Computed values

triclinic BiVO(PO<sub>4</sub>) (No. 2), at 300 K by r2SCAN+U → frequency at 50% cumulative lattice thermal conductivity for 100 nm grains 56 cm-1, frequency at 90% cumulative lattice thermal conductivity for 100 nm grains 214 cm-1
xenotime-type DyAsO<sub>4</sub>, at 300 K by r²SCAN → frequency at 50% cumulative lattice thermal conductivity for 100 nm grains 82 cm-1, frequency at 90% cumulative lattice thermal conductivity for 100 nm grains 204 cm-1
triclinic AuSc<sub>3</sub>O<sub>6</sub> (No. 2), at 300 K by r²SCAN → frequency at 50% cumulative lattice thermal conductivity for 100 nm grains 96 cm-1, frequency at 90% cumulative lattice thermal conductivity for 100 nm grains 344 cm-1
monoclinic In<sub>2</sub>Ti<sub>2</sub>O<sub>7</sub> (No. 12), at 300 K by r²SCAN → frequency at 50% cumulative lattice thermal conductivity for 100 nm grains 72 cm-1, frequency at 90% cumulative lattice thermal conductivity for 100 nm grains 271 cm-1
Rb2Pt(IO3)6 (R-3), at 600 K by r²SCAN → frequency at 50% cumulative lattice thermal conductivity for 100 nm grains 37 cm-1, frequency at 90% cumulative lattice thermal conductivity for 100 nm grains 182 cm-1
monoclinic NaSr<sub>4</sub>Sb<sub>3</sub>O<sub>12</sub> (No. 14), at 300 K by r²SCAN → frequency at 50% cumulative lattice thermal conductivity for 100 nm grains 59 cm-1, frequency at 90% cumulative lattice thermal conductivity for 100 nm grains 271 cm-1
monoclinic GeAsP (No. 5), at 600 K by r2SCAN+rVV10 → frequency at 50% cumulative lattice thermal conductivity for 100 nm grains 52 cm-1, frequency at 90% cumulative lattice thermal conductivity for 100 nm grains 106 cm-1
rhombohedral La<sub>2</sub>H<sub>4</sub>S (No. 166), at 300 K by r²SCAN → frequency at 50% cumulative lattice thermal conductivity for 100 nm grains 103 cm-1, frequency at 90% cumulative lattice thermal conductivity for 100 nm grains 163 cm-1
BaRhAsO6 (P312), at 600 K by r²SCAN → frequency at 50% cumulative lattice thermal conductivity for 100 nm grains 76 cm-1, frequency at 90% cumulative lattice thermal conductivity for 100 nm grains 249 cm-1
KNaSmTaO5 (P4/nmm), at 300 K by r²SCAN → frequency at 50% cumulative lattice thermal conductivity for 100 nm grains 55 cm-1, frequency at 90% cumulative lattice thermal conductivity for 100 nm grains 349 cm-1
triclinic Nb<sub>2</sub>Se<sub>9</sub> (No. 2), at 300 K by r2SCAN+rVV10 → frequency at 50% cumulative lattice thermal conductivity for 100 nm grains 32 cm-1, frequency at 90% cumulative lattice thermal conductivity for 100 nm grains 65 cm-1
cubic MgCd<sub>3</sub>O<sub>4</sub> (No. 215), at 300 K by r²SCAN → frequency at 50% cumulative lattice thermal conductivity for 100 nm grains 62 cm-1, frequency at 90% cumulative lattice thermal conductivity for 100 nm grains 113 cm-1
VS3 (P21/m), at 600 K by r2SCAN+rVV10 → frequency at 50% cumulative lattice thermal conductivity for 100 nm grains 83 cm-1, frequency at 90% cumulative lattice thermal conductivity for 100 nm grains 178 cm-1
hexagonal Li<sub>2</sub>TaNbO<sub>4</sub> (No. 187), at 600 K by r²SCAN → frequency at 50% cumulative lattice thermal conductivity for 100 nm grains 179 cm-1, frequency at 90% cumulative lattice thermal conductivity for 100 nm grains 307 cm-1
sulvanite-type Cu<sub>3</sub>VTe<sub>4</sub>, at 300 K by r2SCAN+rVV10 → frequency at 50% cumulative lattice thermal conductivity for 100 nm grains 43 cm-1, frequency at 90% cumulative lattice thermal conductivity for 100 nm grains 92 cm-1
orthorhombic Zr<sub>2</sub>Te (No. 62), at 600 K by r²SCAN → frequency at 50% cumulative lattice thermal conductivity for 100 nm grains 60 cm-1, frequency at 90% cumulative lattice thermal conductivity for 100 nm grains 127 cm-1
monoclinic Tm<sub>2</sub>Si<sub>2</sub>O<sub>7</sub> (No. 12), at 300 K by r²SCAN → frequency at 50% cumulative lattice thermal conductivity for 100 nm grains 82 cm-1, frequency at 90% cumulative lattice thermal conductivity for 100 nm grains 331 cm-1
rhombohedral Gd<sub>3</sub>InO<sub>6</sub> (No. 148), at 300 K by r²SCAN → frequency at 50% cumulative lattice thermal conductivity for 100 nm grains 69 cm-1, frequency at 90% cumulative lattice thermal conductivity for 100 nm grains 153 cm-1
Ga2S3 (Cmc21), at 600 K by r2SCAN+rVV10 → frequency at 50% cumulative lattice thermal conductivity for 100 nm grains 48 cm-1, frequency at 90% cumulative lattice thermal conductivity for 100 nm grains 148 cm-1
monoclinic Cu<sub>2</sub>SiSe<sub>3</sub> (No. 9), at 300 K by r²SCAN → frequency at 50% cumulative lattice thermal conductivity for 100 nm grains 37 cm-1, frequency at 90% cumulative lattice thermal conductivity for 100 nm grains 99 cm-1
SrFe(PO4)F2 (P21/c), at 300 K by r2SCAN+U → frequency at 50% cumulative lattice thermal conductivity for 100 nm grains 98 cm-1, frequency at 90% cumulative lattice thermal conductivity for 100 nm grains 400 cm-1
monoclinic Sr<sub>6</sub>MgRu<sub>2</sub>O<sub>12</sub> (No. 12), at 600 K by r²SCAN → frequency at 50% cumulative lattice thermal conductivity for 100 nm grains 65 cm-1, frequency at 90% cumulative lattice thermal conductivity for 100 nm grains 433 cm-1
tetragonal NdBi<sub>2</sub>O<sub>4</sub>Cl (No. 123), at 600 K by r²SCAN → frequency at 50% cumulative lattice thermal conductivity for 100 nm grains 67 cm-1, frequency at 90% cumulative lattice thermal conductivity for 100 nm grains 337 cm-1
trigonal InSiSe<sub>3</sub> (No. 162), at 300 K by r2SCAN+rVV10 → frequency at 50% cumulative lattice thermal conductivity for 100 nm grains 42 cm-1, frequency at 90% cumulative lattice thermal conductivity for 100 nm grains 94 cm-1
tetragonal CuHg<sub>2</sub>GaS<sub>4</sub> (No. 82), at 300 K by r²SCAN → frequency at 50% cumulative lattice thermal conductivity for 100 nm grains 36 cm-1, frequency at 90% cumulative lattice thermal conductivity for 100 nm grains 105 cm-1
rhombohedral CaPd(BO<sub>3</sub>)<sub>2</sub> (No. 148), at 600 K by r²SCAN → frequency at 50% cumulative lattice thermal conductivity for 100 nm grains 109 cm-1, frequency at 90% cumulative lattice thermal conductivity for 100 nm grains 240 cm-1
orthorhombic Na<sub>2</sub>PtO<sub>2</sub> (No. 71), at 600 K by r²SCAN → frequency at 50% cumulative lattice thermal conductivity for 100 nm grains 106 cm-1, frequency at 90% cumulative lattice thermal conductivity for 100 nm grains 221 cm-1
orthorhombic BaTe<sub>2</sub>O<sub>6</sub> (No. 63), at 600 K by r²SCAN → frequency at 50% cumulative lattice thermal conductivity for 100 nm grains 150 cm-1, frequency at 90% cumulative lattice thermal conductivity for 100 nm grains 519 cm-1
Heusler Ru<sub>2</sub>TiSn (No. 225), at 300 K by r²SCAN → frequency at 50% cumulative lattice thermal conductivity for 100 nm grains 134 cm-1, frequency at 90% cumulative lattice thermal conductivity for 100 nm grains 224 cm-1
orthorhombic MgFeGaO<sub>4</sub> (No. 74), at 600 K by r2SCAN+U → frequency at 50% cumulative lattice thermal conductivity for 100 nm grains 92 cm-1, frequency at 90% cumulative lattice thermal conductivity for 100 nm grains 256 cm-1
hexagonal Mg<sub>2</sub>ZnBN<sub>3</sub> (No. 194), at 300 K by r²SCAN → frequency at 50% cumulative lattice thermal conductivity for 100 nm grains 172 cm-1, frequency at 90% cumulative lattice thermal conductivity for 100 nm grains 289 cm-1
ZnSnSbP (I212121), at 300 K by r2SCAN+rVV10 → frequency at 50% cumulative lattice thermal conductivity for 100 nm grains 53 cm-1, frequency at 90% cumulative lattice thermal conductivity for 100 nm grains 108 cm-1